Task: estimate the r2SCAN+rVV10 result for Cs2CuTaSe4 in Fddd.
Answer: volume of the unit cell (64 atoms) 2113 Å³

Q: What does PET-MAD-S 1.6 (machine-learned potential) give for Al2Ga5N5As2 in Cm?
A: The volume of the conventional unit cell is 383.2 Å³, the number of atoms in the cell is 28 and the volume per atom is 13.69 Å³.

Task: estimate the r2SCAN meta-GGA result for ScLaGe2O7 in C2.
Answer: unit cell volume 301.8 Å³, number of formula units Z 2 and volume per atom 13.72 Å³

Task: estimate the r2SCAN meta-GGA result for K2(NH2)Br in Cmm2.
Answer: unit-cell volume 240.4 Å³ and number of atoms in the cell 12

Q: What does PET-OMat-S (machine-learned potential) give for InLaAg2Si in I4mm?
A: The unit cell volume (Z = 2) is 224.3 Å³ and the volume per atom is 22.43 Å³.

Task: estimate the PET-OMat-S (machine-learned potential) result for Sn3Si13 in R3m.
Answer: cell volume V (hexagonal axes) 1103 Å³, number of formula units Z 3 and volume per atom 22.99 Å³

Task: estimate the r2SCAN meta-GGA result for NiCd5O6 in P31m.
Answer: unit-cell volume (12 atoms) 186.0 Å³

Q: What does MS0 give for HfRu2Ge2 in I4/mmm?
A: The unit-cell volume is 161.4 Å³ and the number of atoms in the cell is 10.